Simulation summary

We ran r2SCAN on TaPt₃ (space group Pm3̄m) and found that its heat of formation is -0.57 eV per atom.
We ran r²SCAN+rVV10 on BGSe (space group Pc) and found that its mean Bader charge on barium atoms is 1.56 e, its mean Bader charge on gallium atoms is 1.06 e and its mean Bader charge on selenium atoms is -0.83 e.
We ran r²SCAN with HSE06 band edges on an Ag self-interstitial (Agᵢ) in Rb₂Ag₄S₃ (space group C2/m) (at the allowed chemical potentials that minimize its formation energy) (remark: further charges may be stable) and found that its formation energy ΔEf with the Fermi level at the center of the bandgap is 1.02 eV.
When HoCuIn (space group P6̄2m) is calculated with r2SCAN (remark: metallic, and in good metals electrons carry most of the heat), the ratio of bulk modulus to shear modulus is 1.91, the longitudinal sound velocity is 3.97 km s⁻¹, the transverse acoustic velocity is 2.21 km s⁻¹, the average speed of sound is 2.46 km s⁻¹, the θ_Debye is 267 K and the glass limit of κ_lat is 0.62 W/m·K.
When the random-alloy phase of ZnₓFe₁₋ₓV₂O₄ (x = 0.25) (space group I4₁/a) is calculated with r²SCAN+U, the mean absolute spin magnetic moment within Fe atomic spheres is 3.32 μB and the mean absolute spin magnetic moment within V atomic spheres is 1.53 μB.
When Ca2MnWN4 (space group Pmn21) is calculated with r2SCAN, the magnetic moment is 0.00 μ_B/atom.
When Sr3GdRhO6 (space group R-3c) (at 600 K) is calculated with r2SCAN, the ω at 50% κph accumulation (100 nm grains) is 75 1/cm and the ω at 90% κph accumulation (100 nm grains) is 205 1/cm.
When a S-site vacancy (V_S) in La₃ONS₂ (space group C2/m) (4i, frac. coords. 0.37 0 0.52, growth conditions minimizing the defect's E_form) is calculated with r²SCAN with HSE06 band edges (remark: further charges may be stable), the formation energy ΔEf with the Fermi level at the center of the bandgap is -0.41 eV.
When RbLuCu2P2 (space group P-3m1) is calculated with r2SCAN, the heat of formation is -0.81 eV per atom.
We ran r2SCAN on amorphous Si0.9B0.1O1.19N0.51 on 4H-SiC (remark: a learned potential made the glass) and found that its density ρ of the insulating film is 2.355 g/cm^3 and its gate dielectric optical permittivity ε_opt is 2.542.
We ran r²SCAN+rVV10 on CrFCl₂ (space group Immm) (+1% (001) biaxial strain) and found that its calculated bandgap energy is 1.66 eV.
We ran r2SCAN on Cu₈Ge (space group I4/mmm) and found that its hyperbolic bandwidth is 0.00 eV, its C* is 12, its L* colour parameter is 86, its a* (+ red, − green) is 6, its yellowness (b*) is 11 and its smallest principal plasma frequency ħω_p is 6.99 eV.